DFT results

When Ga_{Si} (6-fold site) in Ge2HfN8Si3 (C2/m) (1 of 6 replaced) is calculated with PBEsol, the computed max. energy gap near EF is 1.148 eV and the computed E_LUMO − E_HOMO is 0.000 eV.
We ran r²SCAN on Ca2MgRhSr (P4/mmm) and found that its number of electrons per f.u. not assigned to any atom is 0.25.
When NaCmMo2O8 (I-4) is calculated with r²SCAN, the abs(ms) on Cm (SOC) is 6.32 Bohr magnetons.
When CoLiNi5O8 (Immm) is calculated with r²SCAN+U, the modulus of rigidity (G) is 95 GPa and the E-modulus is 242 GPa.
When conduction electrons in AgHfInS4 (Imma) is calculated with r²SCAN + spin-orbit coupling (remark: The undoped crystal's own electrons and holes change the coefficient by 10 μV/K or more up to 10¹⁸ per cm³ at 900 K, and the second set's often at heavier doping and lower temperature too. Those values hang on the gap, and on giving electrons and holes the same relaxation time. r2SCAN usually makes a gap too narrow. HSE06 gives these bands a gap of 1.55 eV), the maximum PF/τ at 300 K with a Seebeck coefficient of at least 100 μV/K in magnitude is 2.4 ×10¹⁰ W/(m K² s) and the maximum PF/τ at 600 K with a Seebeck coefficient of at least 100 μV/K in magnitude is 6.8 ×10¹⁰ W/(m K² s).
When BaCr2S4 (Pmmn) (at 600 K) is calculated with r²SCAN, the frequency ω at which the normalized cumulative κL of 100 nm grains reaches 50% is 105 1/cm and the frequency ω at which the normalized cumulative κL of 100 nm grains reaches 90% is 202 1/cm.
When CrP2V (Pmc2_1) is calculated with r²SCAN, the volume scaling exponent of the magnetic moment is 1.52 and the bulk modulus (K) is 102 GPa.
When AgNTiZr2 (P4/mmm) is calculated with r²SCAN, the density of states at the Fermi level is 0.44 per eV per atom.